Task: estimate the r²SCAN result for Ba2MgZn4Ge3 (#115).
Answer: number of 5p electrons per barium atom in filled states 6.0, barycentre of the filled part of the Ba 5p band referenced to the Fermi energy -13.52 eV, number of 3d electrons per zinc atom in filled states 10, barycentre of the filled part of the Zn 3d band referenced to the Fermi energy -7.50 eV, number of 4s electrons per germanium atom in filled states 1.7 and barycentre of the filled part of the Ge 4s band referenced to the Fermi energy -8.42 eV